Simulation summary

tetragonal LaAu$_{2}$GaSi (P4/nmm); r2SCAN; La 5d partial density of states at the Fermi level per eV per La atom: 0.58; La 4f partial density of states at the Fermi level per eV per La atom: 0.10; Au 5d partial density of states at the Fermi level per eV per Au atom: 0.093; Ga 4s partial density of states at the Fermi level per eV per Ga atom: 0.053; Ga 4p partial density of states at the Fermi level per eV per Ga atom: 0.28; Si 3p partial density of states at the Fermi level per eV per Si atom: 0.32
tetragonal Pd$_{5}$GaP (P4/mmm); HSE06; calculated bandgap energy: 0.00 eV
orthorhombic Mg$_{2}$SiO$_{4}$ (Cmc2$_{1}$); r2SCAN; Kurtz–Perry effective second-harmonic generation coefficient d$_{KP}$: 0.17 pm/V; maximum second-order NLO coefficient d for co-polarized fundamental and SH waves: 0.27 pm/V; Miller coefficient: 0.019 pm/V
Cmc2$_{1}$ disilicon dinitride oxide (110) contacted by P6/mmm yttrium disilicide (10$\bar{1}$1); r²SCAN+rVV10 with HSE06 band edges (remark: this method failed a lab check: a barrier's change between two metals on one substrate); n-type Schottky barrier height: 3.79 eV; p-type Schottky barrier height: 2.86 eV